First-principles data

Task: estimate the CHGNet 0.3.0 (machine-learned potential) result for FeNiB2 (Amm2).
Answer: unit cell volume 64.35 Å³ and number of formula units Z 2

Q: What does PBEsol give for FeCoNi2 (R-3m)?
A: The unit-cell volume (hexagonal axes) is 126.9 Å³ and the number of formula units Z is 3.

Q: What does r2SCAN give for Sc3In2N5 (R-3m)?
A: The unit cell volume (hexagonal axes) is 356.1 Å³ and the number of atoms in the cell is 30.

Task: estimate the rVV10 result for InSbSeTe2 (C2/m).
Answer: volume of the unit cell (Z = 4) 629.7 Å³

Task: estimate the r2SCAN result for La2PdIrMg4 (Amm2).
Answer: conventional cell volume 373.1 Å³ and number of atoms in the cell 16

Q: What does PBE+D3 give for CuAgZn4In2Se8 (Amm2)?
A: The volume of the unit cell (Z = 2) is 784.6 Å³ and the volume per atom is 24.52 Å³.

Q: What does PBEsol give for Fe7Pt2Co5 (P4/mmm)?
A: The unit cell volume is 163.2 Å³ and the number of formula units Z is 1.

Task: estimate the r2SCAN result for Ba4Nd2Cu6O13 (Pmmm).
Answer: conventional cell volume 357.8 Å³ and number of atoms in the cell 25

Q: What does r2SCAN give for CsPt2Se3 (R-3m)?
A: The unit-cell volume (hexagonal axes, Z = 6) is 1041 Å³.

Task: estimate the r2SCAN result for Sc3CO2 (Immm).
Answer: volume of the unit cell 138.6 Å³, number of atoms in the cell 12 and volume per atom 11.55 Å³

Q: What does r2SCAN give for CsCe2(PO4)3 (R-3c)?
A: The volume of the conventional unit cell (hexagonal axes) is 1850 Å³ and the number of formula units Z is 6.

Task: estimate the r2SCAN result for NiPd3Sn6 (P21/c).
Answer: cell volume V (20 atoms) 413.6 Å³ and volume per atom 20.68 Å³